According to PET-OMAD-S (machine-learned potential), VNbHf2O8F2 (#8) has a unit-cell volume of 470.7 Å³, a number of formula units Z of 2 and a volume per atom of 16.81 Å³.

At the PET-OMAD-S (machine-learned potential) level, Y2NF2Br (#187) shows a unit-cell volume (12 atoms) of 207.9 Å³.